1. Ni2 Sb1 Te1 in No. 187: r²SCAN electronic density of states at the Fermi level N(E_F) 0.59 per eV per atom
2. C₁₂H₈CuN₅S₂ in No. 2: r²SCAN+rVV10 average QTAIM atomic volume of Cu 13.2 Å3, average QTAIM atomic volume of C 10.0 Å3, average QTAIM atomic volume of N 16.9 Å3, average QTAIM atomic volume of H 6.3 Å3, average QTAIM atomic volume of S 24.3 Å3
3. Sr₂PdSn₂O₈ (strontium palladium tin oxide) in No. 12: r²SCAN rms vibrational amplitude of Sn in the a direction at 298 K 0.074 Å, rms vibrational amplitude of Sn in the b direction at 298 K 0.060 Å, u_rms,∥c(Sn, 298 K) 0.067 Å, rms vibrational amplitude of O in the a direction at 298 K 0.084 Å, rms vibrational amplitude of O in the b direction at 298 K 0.081 Å, u_rms,∥c(O, 298 K) 0.085 Å
4. B2 Mg1 O6 Zr1 in No. 148: HSE06 theoretical smallest direct band-gap energy E_g,dir 6.17 eV, bandgap calculated with spin–orbit coupling (SOC) 6.07 eV
5. P4₁2₁2 SiO₂(100) on top of Fm3̄m CsF(100): r²SCAN+rVV10 smallest cross-interface atomic separation 1.61 Å
6. Sr₄F₉ (strontium fluoride) in No. 139: r²SCAN (remark: has imaginary modes) lowest phonon frequency ω_min (imaginary shown as negative) -174 1/cm
7. CrNiSi (chromium nickel silicide) in No. 62: GGA-PBEsol net magnetic moment μ 0.00 Bohr magnetons per atom
8. ordered Zr₀.₅Ti₀.₅O₂ in No. 1, electrons as charge carriers: r²SCAN + spin-orbit coupling (remark: The electrons are so heavy that they may hop rather than move in bands, which the calculation assumes) thermopower at 300 K for a doping level of 1e+18 cm⁻³ -727 uV/K, thermopower at 300 K for a doping level of 1e+19 cm⁻³ -528 uV/K, thermopower at 300 K for a doping level of 1e+20 cm⁻³ -330 uV/K, thermopower at 300 K for a doping level of 1e+21 cm⁻³ -127 uV/K